DFT results

| Formula | Symmetry | Case | Functional | Remark | Result |
|---|---|---|---|---|---|
| TaWNbC3 | #156 | - | MS2 | - | computed band-gap energy 0.00 eV |
| B6P2AsSb3 | #156 | - | PBEsol | without LO-TO splitting | highest-frequency Γ mode without LO–TO splitting 749 cm-1 |
| In2Ga2NSb3 | #156 | - | PBEsol | - | near-Fermi-level density of states (DOS, window half-width ≈ 0.2 eV) 0.317 states/eV per atom |
| ordered Al0.25In0.5Ga0.25Te0.25Se0.25S0.5 | #6 | - | PBEsol | - | electron effective mass 0.31 m_0 |
| rhombohedral cerium(III) oxyfluoride | - | - | r2SCAN+U | - | formation energy from the elements -4.18 eV/atom |
| Zn6In5GaAs6Te6 | #25 | - | G0W0 with spin-orbit coupling | - | computed band-gap energy 1.14 eV |
| Ca2LaZn | #139 | - | r²SCAN | - | real dielectric function ε_1(633 nm) -9.4; imaginary part of the dielectric function at 633 nm 12 |
| MoAlN2(11-20) surface | #156 | 4.5-Å-thick slab | HSE06 | - | computed band-gap energy 0.00 eV |
| BaAg4Br6 | #121 | - | r2SCAN+rVV10 | - | average Bader volume of Ag 22.3 Å^3; average Bader volume of Ba 28.1 Å^3; average Bader volume of Br 34.5 Å^3 |
| La2CuPtO6 | #11 | - | r²SCAN | - | electron effective mass 1.90 m_0 |
| NiIr4CuGa2 | #123 | - | r²SCAN | - | first-neighbor distance r(Ir–Ga) 2.57 angstrom; first-neighbor distance r(Ni–Ir) 2.57 angstrom; first-neighbor distance r(Ir–Cu) 2.59 angstrom |
| P6/mmm YSi2(11-20) on I-42d SiO2(001) | - | - | r2SCAN+rVV10 with HSE06 band edges | this method failed a lab check: a barrier's change between two metals on one substrate | electron Schottky barrier 2.68 eV; hole Schottky barrier 5.15 eV |
| Tl2UI4Br2 | #12 | - | HSE06 | - | computed min. direct gap 2.52 eV |
| Bi2SF4 | #136 | - | r2SCAN shifted to the HSE06 gap | - | n(0) 2.64; ε_∞ 6.99; RI at 589 nm 2.93; birefringence Δn at long wavelengths 0.243; birefringence Δn at 589 nm 0.424; photon energy at which the direct absorption coefficient reaches 1 μm⁻¹ 2.55 eV |
| TiTaCo2Si2 | #38 | (010)-plane biaxial strain: -1.2% | PET-OMat-S (machine-learned potential) | - | lowest zone-centre optic mode frequency (negative when imaginary) 88.90 cm-1 |
| HgCdAt4 | P-4m2 | - | r2SCAN+rVV10 | - | average Bader volume of Hg 29.9 Å^3; average Bader volume of Cd 24.7 Å^3; average Bader volume of At 51.3 Å^3 |
| K3SnBS5 | #8 | - | r2SCAN+rVV10 | - | magnetization M 0.00 μB per atom |
| ordered MgGa4.5Al0.5 | #123 | - | r²SCAN | doubtful: the k-mesh, or the interpolation on it, may be too coarse | lattice parameter along the a axis 4.140 angstrom; c 12.28 angstrom |
| Co3PdCu4Be2 | P4/mmm | - | r²SCAN | - | rigidity modulus 77 GPa; Young's modulus 202 GPa |
| wurtz-stannite Ag2CdSiS4 | - | silver-on-cadmium antisite (AgCd) | DD-RSH-CAM | further charges may be stable | E(−/0) - E_VBM 0.40 eV; E_CBM - E(−/0) 2.34 eV |
| Sr5Mo2N7 | #2 | electron carriers | HSE06 with spin–orbit coupling | - | Seebeck coefficient S at room temperature and doping concentration 1e+18 cm⁻³ -613 μV/K; Seebeck coefficient S at room temperature and doping concentration 1e+19 cm⁻³ -416 μV/K; Seebeck coefficient S at room temperature and doping concentration 1e+20 cm⁻³ -225 μV/K; Seebeck coefficient S at room temperature and doping concentration 1e+21 cm⁻³ -70 μV/K |
| MnTaS4 | #10 | - | r2SCAN+rVV10 | - | computed 1L band gap 0.00 eV |
| defect chalcopyrite zinc gallium telluride(110) surface | - | top layer half a layer of GaTe2, then Te, from the bulk band edges | HSE06 | - | surface electron affinity χ 4.10 eV |
| Li3Pd12CuB2 | #8 | - | r²SCAN | - | theoretical density 9.13 g/cm^3; energy of cohesion 4.22 eV/atom; D(E_F) 0.436 per eV per atom |
| Cs2NbTe3 | #63 | - | r2SCAN+rVV10 | - | absolute local spin moment on Nb including SOC 0.79 Bohr magnetons; total spin magnetization with SOC 1.00 μB per formula unit |
| SrF2 (110)/trigonal SiO2 (01-11) junction | - | - | r2SCAN+rVV10 with HSE06 band edges | - | VBM of the film relative to the substrate 0.839 eV; CBM of the film relative to the substrate 2.05 eV |
| Mg3V2O8 | Cmce | Ge substituting for V, 1 in 4 | r²SCAN | - | ΔE_sub 5.09 eV |
| Ir2Al3 | #164 | - | r²SCAN | - | bulk modulus K 186 GPa |
| HoP | Fm-3m | - | r²SCAN | - | bulk modulus K 94 GPa |
| Cs2KI3 | #164 | - | r2SCAN+rVV10 | - | B/G 2.26; speed of longitudinal sound waves 2.27 km/s; shear-wave speed c_s 1.20 km/s; Debye velocity 1.34 km/s; Debye temperature θ_D 107 K; glass limit of κ_lat 0.19 W/(m K) |
| MnNiIrAl | #216 | - | r²SCAN | - | rigidity modulus 92.3 GPa; Young's modulus 240 GPa; ν 0.30; theoretical density 10.6 g/cm^3; bulk modulus −V(∂P/∂V) 200 GPa; universal anisotropy index A^U 1.1 |
| LaNiO3 | Imma | - | HSE06 | - | max. abs. magnetic moment per Ni atom (within atomic spheres) 1.19 Bohr magnetons |